Computed values

Mg2SbAs3 (Cmc21) by GGA-PBEsol → lowest optical-branch frequency at the BZ center (negative for an imaginary mode) 32.82 cm⁻¹